DFT results

[DFT (r2SCAN)] AgIrTeO6 in P-31c, trigonal: Cv (T = 50 K) = 36.0 J/(mol K), Cv (T = 100 K) = 77.4 J/(mol K), Cv (T = 200 K) = 137.7 J/(mol K), Cv (T = 298 K) = 172.8 J/(mol K), Cv (T = 600 K) = 208.8 J/(mol K), Cv (T = 1000 K) = 218.7 J/(mol K)